| Crystal | Symmetry | System | Method | Remark | Result |
|---|---|---|---|---|---|
| zinc-blende Si0.5Ge0.5 | - | ε = +2% along [001], all other strain components zero | OFR2 | - | reciprocal of the direction-averaged inverse hole effective mass 0.157 m_0; strain energy 3.176 meV per atom; axial stress under uniaxial loading (tensile positive) 2.765 GPa |
| Ca2Ag3AuGe2S4Se4 | P2 | - | r²SCAN | - | reciprocal of the direction-averaged inverse hole effective mass 0.529 m_0 |
| PtHfS4 | No. 1 | - | r²SCAN+rVV10 | doubtful | reciprocal of the direction-averaged inverse hole effective mass 1.106 m_0 |
| Ag2InGaF6 | C2/m | - | MGGAC | - | reciprocal of the direction-averaged inverse hole effective mass 1.074 m_0 |
| 3C-germanium carbide | - | - | PBEsol | - | reciprocal of the direction-averaged inverse hole effective mass 0.338 m_0 |
| ScBr2I | No. 12 | - | vdW-DF | doubtful | reciprocal of the direction-averaged inverse hole effective mass 2.025 m_0 |
| HgPbS2 | No. 156 | - | LDA | - | reciprocal of the direction-averaged inverse hole effective mass 0.703 m_0 |
| ordered In0.2Sc0.8N | No. 166 | - | r²SCAN | - | reciprocal of the direction-averaged inverse hole effective mass 0.400 m_0 |
| ordered Cs0.5Rb0.5LiTe | No. 99 | - | r²SCAN | - | reciprocal of the direction-averaged inverse hole effective mass 0.802 m_0 |
| ScYO4 | No. 8 | biaxially strained by -0.5% in the (001) plane | rSCAN | - | reciprocal of the direction-averaged inverse hole effective mass 2.032 m_0 |
| lanthanum scandate | No. 167 | - | PBEsol | - | reciprocal of the direction-averaged inverse hole effective mass 0.820 m_0 |
| ordered Cs3Ta0.5Nb0.5Po4 | No. 215 | - | r²SCAN | - | reciprocal of the direction-averaged inverse hole effective mass 0.960 m_0; median of the optical transition energies 4.266 eV |